| compound | symmetry | system | theory | remark | result | observed |
|---|---|---|---|---|---|---|
| RuIrAgCu | No. 156 | - | PET-MAD-S 1.6 (machine-learned potential) | - | elastic constant C44 52.46 GPa; Poisson's ratio (Hill average) 0.296; longitudinal speed of sound in a polycrystal 4.705 km/s; transverse speed of sound in a polycrystal 2.533 km/s; elastic Debye temperature 347.3 K | - |
| HfTi3H8 | No. 139 | - | PET-OMAD-S (machine-learned potential) | doubtful: it relaxed to a cell whose proportions differ from the given one's by over 8% | elastic constant C44 30.26 GPa; highest zone-centre vibration of the computed cell 1478 cm⁻¹; energy of mixing from TiH2 and HfH2 in the I4/mmm structure 3.515 meV/atom; Poisson's ratio (Hill average) 0.443 | - |
| Ge3Si | No. 156 | -1.5% biaxial strain parallel to (0001) | PBEsol | - | elastic constant C44 41.66 GPa; energy relative to the unstrained cell 5.755 meV/atom; mean in-plane stress, positive in tension -2.918 GPa; Poisson's ratio (Hill average) 0.233; longitudinal speed of sound in a polycrystal 5.721 km/s; transverse speed of sound in a polycrystal 3.375 km/s | - |
| Y2ScInN4 | No. 166 | - | PET-OMat-S (machine-learned potential) | - | elastic constant C44 83.32 GPa; Poisson's ratio (Hill average) 0.253; longitudinal speed of sound in a polycrystal 6.943 km/s; transverse speed of sound in a polycrystal 3.991 km/s; elastic Debye temperature 554.5 K | - |
| WNbC | No. 160 | - | SevenNet-l3i5 (machine-learned potential) | - | elastic constant C44 62.27 GPa; Poisson's ratio (Hill average) 0.366; longitudinal speed of sound in a polycrystal 4.968 km/s; transverse speed of sound in a polycrystal 2.281 km/s; elastic Debye temperature 320.3 K | - |
| TaP | No. 109 | - | PBEsol | - | elastic constant C44 122.4 GPa; highest zone-centre vibration of the computed cell 421.7 cm⁻¹; Poisson's ratio (Hill average) 0.251; longitudinal speed of sound in a polycrystal 5.906 km/s; transverse speed of sound in a polycrystal 3.407 km/s; elastic Debye temperature 452.0 K | - |
| α-WB | No. 141 | - | PET-OMAD-S (machine-learned potential) | - | elastic constant C44 200.5 GPa; Poisson's ratio (Hill average) 0.258; longitudinal speed of sound in a polycrystal 5.932 km/s; transverse speed of sound in a polycrystal 3.386 km/s; elastic Debye temperature 515.1 K | Debye temperature = 391 K (calorimetric, low-temperature specific heat) |
| AlBAs2 | No. 115 | - | PET-OMAD-S (machine-learned potential) | - | elastic constant C44 63.60 GPa; Poisson's ratio (Hill average) 0.259; Vickers hardness (empirical estimate) 7.891 GPa; longitudinal speed of sound in a polycrystal 6.096 km/s; transverse speed of sound in a polycrystal 3.479 km/s; elastic Debye temperature 438.9 K | - |
| ScGaAlN3 | No. 107 | - | PET-OMat-S (machine-learned potential) | - | elastic constant C44 180.9 GPa; highest zone-centre vibration of the computed cell 698.8 cm⁻¹; Poisson's ratio (Hill average) 0.223; longitudinal speed of sound in a polycrystal 8.885 km/s; transverse speed of sound in a polycrystal 5.303 km/s; elastic Debye temperature 809.8 K | - |
| fluorite-type AuGa2 | - | fixed PtGa2 cell | PBEsol | - | elastic constant C44 25.15 GPa; Drude plasma energy (mean over directions) 7.883 eV; resistivity times mean free path, ρλ (mean over directions) 10.58 10⁻¹⁶ Ω m²; Poisson's ratio (Hill average) 0.436; longitudinal speed of sound in a polycrystal 3.823 km/s; transverse speed of sound in a polycrystal 1.285 km/s | - |
| ZnSnO3 | No. 155 | - | rigid-ion Morse (force field) | - | elastic constant C44 74.49 GPa; Poisson's ratio (Hill average) 0.296; longitudinal speed of sound in a polycrystal 6.139 km/s; transverse speed of sound in a polycrystal 3.305 km/s; elastic Debye temperature 491.9 K | - |
| Li2AuSn | No. 216 | at a pressure of 8 GPa | PBEsol | - | elastic constant C44 63.82 GPa; Poisson's ratio (Hill average) 0.355 | - |
| TiWCuAl | No. 216 | - | r2SCAN | - | elastic constant C44 71.39 GPa; Drude plasma energy (mean over directions) 2.223 eV; resistivity times mean free path, ρλ (mean over directions) 21.17 10⁻¹⁶ Ω m²; Poisson's ratio (Hill average) 0.355; longitudinal speed of sound in a polycrystal 5.041 km/s; transverse speed of sound in a polycrystal 2.392 km/s | - |
| Cd3HgSTe3 | No. 160 | - | PET-OMat-S+D3(BJ) (machine-learned potential) | - | elastic constant C44 11.08 GPa; Poisson's ratio (Hill average) 0.341; longitudinal speed of sound in a polycrystal 2.937 km/s; transverse speed of sound in a polycrystal 1.444 km/s; elastic Debye temperature 151.8 K | - |
| TaVMoC2 | R3m | - | PET-OMat-S (machine-learned potential) | - | elastic constant C44 114.6 GPa; Poisson's ratio (Hill average) 0.286; longitudinal speed of sound in a polycrystal 6.494 km/s; transverse speed of sound in a polycrystal 3.557 km/s; elastic Debye temperature 522.3 K | - |
| KLaS2 | No. 166 | - | PET-OMAD-S (machine-learned potential) | - | elastic constant C44 19.89 GPa; Poisson's ratio (Hill average) 0.275; longitudinal speed of sound in a polycrystal 4.188 km/s; transverse speed of sound in a polycrystal 2.333 km/s; elastic Debye temperature 254.0 K | - |